According to r2SCAN with HSE06 band edges, the CoSi/Si(100) contact, with Al segregation (remark: this method failed its lab check) has an electron barrier height of 0.67 eV and a hole barrier height of 0.45 eV. According to r2SCAN+rVV10 with HSE06 band edges, the CuAu3(110)/Na2S(111) interface (remark: this method failed a lab check: a barrier's change between two metals on one substrate) has an electron barrier height of 1.19 eV and a hole barrier height of 2.39 eV. At the r2SCAN+rVV10 with HSE06 band edges level, the TiB2(10-12)/CrN(100) interface (remark: this method failed a lab check: a barrier's change between two metals on one substrate) shows an electron barrier height of 0.26 eV and a hole barrier height of 1.36 eV. According to r2SCAN with HSE06 band edges, the PtCoO2/Si(110) contact (remark: this method failed its lab check) has an electron barrier height of 0.04 eV and a hole barrier height of 1.08 eV.